{"formula": "Pd4 Sb4 Ti2 Zr1", "sg": "#121", "xc": "PET-MAD-S 1.6 (machine-learned potential)", "cell volume [Å³]": 482.0, "number of atoms in the cell": 22}
{"formula": "Al1 Nb1 Rh2", "sg": "#123", "xc": "DFT-PBEsol", "cell volume [Å³]": 57.01, "number of formula units Z": 1}
{"formula": "Al3 Ni2 Pd1 Zr3", "sg": "#189", "xc": "DFT-PBEsol", "cell volume [Å³]": 146.0, "number of formula units Z": 1}
{"formula": "Al1 Ni5 S1 Se1", "sg": "#63", "xc": "r2SCAN+rVV10", "cell volume [Å³]": 444.0, "number of atoms in the cell": 32}
{"formula": "Ni2RuCuAl2", "sg": "P-4m2", "xc": "SevenNet-l3i5 (machine-learned potential)", "cell volume [Å³]": 92.52, "number of atoms in the cell": 6, "volume per atom [Å³]": 15.42}
{"formula": "Cu1 F4 Ga1", "sg": "#166", "xc": "DFT-PBE", "cell volume (hexagonal axes) [Å³]": 205.9, "number of atoms in the cell": 18}
{"formula": "Al5 Ni1", "sg": "#164", "xc": "MACE-MPA-0 (machine-learned potential)", "cell volume [Å³]": 91.04, "number of atoms in the cell": 6, "volume per atom [Å³]": 15.17}
{"formula": "BeTe", "sg": "F-43m", "xc": "DFT (r2SCAN)", "cell volume (Z = 4) [Å³]": 181.6}
{"formula": "Ag1 Ba1 Br6", "sg": "#166", "xc": "DFT-PBEsol", "cell volume (hexagonal axes) [Å³]": 726.1, "number of atoms in the cell": 24}
{"formula": "Br2 Cl4 Cs1 Rb1", "sg": "#166", "xc": "DFT (LDA)", "cell volume (hexagonal axes) [Å³]": 648.0, "number of atoms in the cell": 24}
{"formula": "LaPd2Si", "sg": "R-3m", "xc": "HISS", "cell volume (hexagonal axes) [Å³]": 241.3, "number of formula units Z": 3}
{"formula": "Pt5 Rh1", "sg": "#12", "xc": "hybrid DFT (HSE06)", "cell volume (12 atoms) [Å³]": 178.4}
{"formula": "calcium nitride", "sg": "#167", "xc": "PET-MAD-S 1.6 (machine-learned potential)", "cell volume (hexagonal axes) [Å³]": 543.5, "number of formula units Z": 6, "volume per atom [Å³]": 18.12}
{"formula": "Br5 Cs2 Se1 U1", "sg": "#107", "xc": "r2SCAN+U", "cell volume [Å³]": 689.6, "number of formula units Z": 2}
{"formula": "Cs2 Li1 Na1 Te2", "sg": "#115", "xc": "DFT-PBEsol", "cell volume [Å³]": 220.7, "number of atoms in the cell": 6}
{"formula": "Eu1 Hf1 K1 O6 W1", "sg": "#216", "xc": "DFT-PBEsol", "cell volume (Z = 4) [Å³]": 516.2}
{"formula": "C4 Hf3 Nb3", "sg": "#156", "xc": "DFT-PBEsol", "cell volume (10 atoms) [Å³]": 138.4}
{"formula": "Br2 Cl1 Na3", "sg": "#63", "xc": "DFT (r2SCAN)", "cell volume (24 atoms) [Å³]": 599.2}
{"formula": "S5 Sc4 Se1", "sg": "#12", "xc": "DFT (r2SCAN)", "cell volume (20 atoms) [Å³]": 443.8, "volume per atom [Å³]": 22.19}
{"formula": "Mg2LaAg", "sg": "F-43m", "xc": "SevenNet-l3i5 (machine-learned potential)", "cell volume [Å³]": 402.5, "number of atoms in the cell": 16}
{"formula": "Al8 Co1 Cu3 Ru4", "sg": "#38", "xc": "PET-OMat-S (machine-learned potential)", "cell volume (32 atoms) [Å³]": 424.1}
{"formula": "ZnAg2SiS4", "sg": "Pmn21", "xc": "SevenNet-l3i5 (machine-learned potential)", "cell volume [Å³]": 342.4, "number of atoms in the cell": 16, "volume per atom [Å³]": 21.40}
{"formula": "chromium trifluoride", "sg": "#167", "xc": "r2SCAN+rVV10", "cell volume (hexagonal axes) [Å³]": 270.7, "number of formula units Z": 6}
{"formula": "Ag1 B1 Se4 Tl2", "sg": "#2", "xc": "DFT-PBEsol", "cell volume (Z = 2) [Å³]": 386.1}